Simulation summary

DFT-r2SCAN gives bcc Ta a cell volume (2 atoms) of 36.30 Å³.
GFN1-xTB (tight binding) predicts that ordered Al₀.₅Ga₀.₅As (#156) has a cell volume of 91.19 Å³ and a number of atoms in the cell of 4.